First-principles data

| Compound | Symmetry | Theory | Result |
|---|---|---|---|
| chromium manganese germanide (CrMn₃Ge₄) | #146 | DFT (PBE) | volume of the unit cell (hexagonal axes, Z = 3) 324.5 Å³; volume per atom 13.52 Å³ |
| SnC2Si9 | P3 | MACE-MPA-0 (machine-learned potential) | unit cell volume (12 atoms) 210.6 Å³ |
| hemimorphite (Zn₄Si₂O₇(OH)₂·H₂O) | - | vdW-DF3-opt2 | cell volume (40 atoms) 464.4 Å³; volume per atom 11.61 Å³ |
| PbCl2-type barium chloride | - | PBE+D3(BJ) | cell volume 347.4 Å³; number of formula units Z 4 |
| AlGaNP | #8 | DFT (PBEsol) | cell volume V (16 atoms) 239.5 Å³ |
| L10 CuNi | P4/mmm | MACE-MPA-0 (machine-learned potential) | volume of the conventional unit cell 22.93 Å³; number of atoms in the cell 2 |
| manganese gallium nitride (MnGa₂₆N₂₇) | #225 | r2SCANh | conventional cell volume 2009 Å³; number of atoms in the cell 216 |
| lithium titanium iodide (Li₆TiI₈) | #166 | r2SCAN+U+rVV10 | unit cell volume (hexagonal axes, 45 atoms) 1271 Å³ |
| BaCrO4 | Pnma | PBE+D3 | unit-cell volume (Z = 4) 372.5 Å³; volume per atom 15.52 Å³ |
| spinel Rh₂CuS₄ | #227 | BEEF-vdW | volume of the conventional unit cell (56 atoms) 979.4 Å³ |
| intermetallic Y₃RhIr₂Sn₃ | #189 | r2SCAN meta-GGA | unit-cell volume 188.7 Å³; number of atoms in the cell 9 |
| GaInSc₄Y₂C₂ | #139 | vdW-DF2 | cell volume 419.5 Å³; number of atoms in the cell 20; volume per atom 20.98 Å³ |
| lithium copper hydride (LiCuH₂) | #194 | DFT (PBE) | unit cell volume (8 atoms) 59.02 Å³; volume per atom 7.377 Å³ |
| La5Cu2 | C2/c | r2SCAN meta-GGA | volume of the unit cell (Z = 4) 855.1 Å³ |
| SrCaTi2O6 | I-42m | MACE-MPA-0 (machine-learned potential) | unit cell volume 237.6 Å³; number of atoms in the cell 20 |
| MnSi | Pm-3m | HSE06 hybrid DFT | cell volume 20.73 Å³; number of formula units Z 1 |